Compound & Space group & Case & Functional & Remark & Result \\
\hline
Fe2PtAu & P4/mmm & - & r2SCAN & - & Im ε_inter at ħω = 0.5 eV 33; Im ε_inter at ħω = 0.75 eV 32; Im ε_inter at ħω = 1 eV 26; Im ε_inter at ħω = 1.25 eV 24; Im ε_inter at ħω = 1.5 eV 25; Im ε_inter at ħω = 2 eV 21 \\
O8P2SnSr & C2/c & (20-1) surface, half a layer of Sr termination above O, from the bulk band edges & HSE06 & - & valence band maximum below the vacuum level 8.14 eV \\
BGaO4Sn & Pnma & T/K = 300 & r2SCAN & - & lattice contribution to the thermal conductivity parallel to a 4.3 W/(m·K); lattice contribution to the b-axis thermal conductivity 7.8 W/(m·K); c-axis lattice thermal conductivity 4.2 W/(m·K) \\
HfO6Sr2Tc & Fm-3m & - & r2SCAN & - & largest sphere-integrated spin magnetic moment 1.62 μB \\
CoFeLa2O8Sr2 & Pm & - & r2SCAN+U & - & crystallographic density Dx 6.18 g/cc \\
MoO6Si2 & C2/c & - & r2SCAN+U and HSE06 & has imaginary modes & high-frequency dielectric constant 3.33; RI 1.83; birefringence magnitude 0.033; reflectance in the transparent region below the gap 0.085; electronic part of the polarisability (αel) 11.5 Å³ per formula unit; highest infrared-active longitudinal optical mode frequency 1213 1/cm \\
Ca2O6RuSc & P21/c & - & r2SCAN and HSE06 & - & highest infrared-active longitudinal optical mode frequency 770 1/cm \\
Bi4FeS7 & C2/m & (010) surface, ending in Bi4FeS7 over Bi4FeS7 & r2SCAN & - & local magnetic moment of the topmost Fe atoms 3.28 μB \\
N3WY & Pm & - & r2SCAN shifted to the HSE06 gap & - & long-wavelength refractive index 2.67; high-frequency dielectric constant 7.16; n(589 nm) 2.98; long-wavelength refractive-index anisotropy 0.307; optical birefringence at 589 nm 0.448; direct-transition absorption onset at α = 1 × 10⁴ cm⁻¹ 1.96 eV \\
IrMg6Zn5 & P2/m & - & r2SCAN & - & minimum Mg–Zn interatomic distance 2.71 angstrom; minimum Mg–Ir interatomic distance 2.73 angstrom; dNN(Zn–Zn) 2.77 angstrom \\
O2Se & P212121 & - & HSE06 & - & calculated bandgap energy 4.75 eV \\
tetragonal rutile O2Sn & - & Ga-In pair (GaSn–InSn) & HSE06 & the host may rearrange around Ga_Sn–In_Sn(0) & binding energy (isolated defects minus complex) for Fermi level at the valence band maximum 0.18 eV; binding energy (isolated defects minus complex) for neutral pair from neutral constituents 0.80 eV \\
LiTaO3(11-20)/ZnSnO3(11-20) heterostructure & - & - & r2SCAN+rVV10 with HSE06 band edges & - & VBO (LiTaO3 − ZnSnO3) -0.42 eV; CBO (LiTaO3 − ZnSnO3) 1.68 eV \\
Sc4Ni2RhGa & R-3m & - & r2SCAN & - & position of the reflectivity dip 420 nm; reflectance at the dip minimum 37 % \\
AmK3O6Sb2 & P-3m1 & - & r2SCAN & - & valence-band hole effective mass within the ab plane 6.0 m_e; hole eff. mass (c direction) 24 m_e \\
RbGaAl2Br8 & R-3 & - & r2SCAN+rVV10 & - & volume per atom 32.6 Å³ per atom \\
Ag2Sn3Te4 & C2/m & - & r2SCAN+rVV10 & without LO-TO splitting & top zone-centre optical mode 137 1/cm \\
SrSe(100) on an AlSb(100) substrate & - & - & r2SCAN+rVV10 & - & work of separation W_sep 0.72 J/m²; shortest interfacial contact distance 2.53 angstrom; interfacial dipole energy -2.11 eV \\
La6Al3S14 & P3 & - & r2SCAN & - & K0 62 GPa \\
K4O4Tc & C2/m & - & HSE06 & - & maximum absolute local magnetic moment on Tc (atomic-sphere integration) 0.48 μB \\
MgSnP2O7 & P21/c & - & r2SCAN & - & mean Bader atomic volume of magnesium 5.2 Å3; mean Bader atomic volume of tin 20.2 Å3; mean Bader atomic volume of phosphorus 2.8 Å3; mean Bader atomic volume of oxygen 15.9 Å3 \\
Sr2PdAl2Ga & P-6m2 & - & r2SCAN & - & E_form -0.52 eV atom⁻¹ \\
Ag2GeHgS2Se2 & C2 & - & r2SCAN+rVV10 & - & number of 4d electrons per silver atom in filled states 9.8; occupied Ag 4d band center relative to the valence band maximum -3.31 eV; number of 5d electrons per mercury atom in filled states 10; occupied Hg 5d band center relative to the valence band maximum -6.82 eV; number of 4s electrons per germanium atom in filled states 1.3; occupied Ge 4s band center relative to the valence band maximum -10.27 eV \\
Au3Cu3Zn & P63/m & - & r2SCAN & - & average imaginary part of the interband relative permittivity (800–2500 nm) 27 \\